First-principles data

MgMn4GaC2 (space group P-6m2) / r²SCAN / electric field gradient Vzz at Mg: -1.02 ×10²¹ V/m² / asymmetry parameter of the electric field gradient at Mg: 0.00 / Mg quadrupolar coupling constant CQ (absolute value): 4.93 MHz / Mg NQR frequency ν_NQR (highest line): 1.48 MHz / electric field gradient Vzz at Ga: -9.90 ×10²¹ V/m² / asymmetry parameter of the electric field gradient at Ga: 0.00
Li3VS4 (space group P-43m) / r2SCAN+rVV10 / electric field gradient Vzz at Li: -0.057 ×10²¹ V/m² / asymmetry parameter of the electric field gradient at Li: 0.00 / Li quadrupolar coupling constant CQ (absolute value): 0.056 MHz / Li NQR frequency ν_NQR (highest line): 0.028 MHz / electric field gradient Vzz at V: 0.00 ×10²¹ V/m² / electric field gradient Vzz at S: 1.11 ×10²¹ V/m²
MgNi4Al3 (space group R-3m) / r²SCAN / electric field gradient Vzz at Mg: -0.05 ×10²¹ V/m² / asymmetry parameter of the electric field gradient at Mg: 0.00 / Mg quadrupolar coupling constant CQ (absolute value): 0.232 MHz / Mg NQR frequency ν_NQR (highest line): 0.070 MHz
Sr2InPuO6 (space group P2_1/c) / r2SCAN+U / electric field gradient Vzz at Sr: -4.99 ×10²¹ V/m² / asymmetry parameter of the electric field gradient at Sr: 0.22 / Sr quadrupolar coupling constant CQ (absolute value): 36.8 MHz / Sr NQR frequency ν_NQR (highest line): 6.10 MHz / electric field gradient Vzz at In: -1.21 ×10²¹ V/m² / asymmetry parameter of the electric field gradient at In: 0.99
Cs2Pb3S4 (space group C2/c) / r2SCAN+rVV10 / electric field gradient Vzz at Cs: -5.73 ×10²¹ V/m² / asymmetry parameter of the electric field gradient at Cs: 0.52 / Cs quadrupolar coupling constant CQ (absolute value): 0.475 MHz / Cs NQR frequency ν_NQR (highest line): 0.099 MHz
YNiGa2 (space group Cmmm) / r²SCAN / electric field gradient Vzz at Y: 3.14 ×10²¹ V/m² / asymmetry parameter of the electric field gradient at Y: 0.17 / electric field gradient Vzz at Ni: -1.83 ×10²¹ V/m² / asymmetry parameter of the electric field gradient at Ni: 0.04 / Ni quadrupolar coupling constant CQ (absolute value): 7.17 MHz / Ni NQR frequency ν_NQR (highest line): 3.59 MHz
HfAgIn (space group Cmcm) / r²SCAN / electric field gradient Vzz at Hf: -7.29 ×10²¹ V/m² / asymmetry parameter of the electric field gradient at Hf: 0.43 / Hf quadrupolar coupling constant CQ (absolute value): 594 MHz / Hf NQR frequency ν_NQR (highest line): 125 MHz / electric field gradient Vzz at Ag: 3.76 ×10²¹ V/m² / asymmetry parameter of the electric field gradient at Ag: 0.13
NbFeRuIr (space group Pmmm) / r²SCAN / electric field gradient Vzz at Nb: 1.81 ×10²¹ V/m² / Nb quadrupolar coupling constant CQ (absolute value): 14.0 MHz / Nb NQR frequency ν_NQR (highest line): 2.33 MHz / electric field gradient Vzz at Fe: 5.14 ×10²¹ V/m² / asymmetry parameter of the electric field gradient at Fe: 0.21